Calculated properties

When SmPdSi (Pnma, no. 62) is calculated with r2SCAN, the ΔE_hull is 36 meV/atom, the total DOS at the Fermi energy is 0.56 per eV per atom, the unrenormalized Sommerfeld coefficient γ0 is 3.99 mJ/(mol K²) and the calculated density is 8.04 g cm⁻³.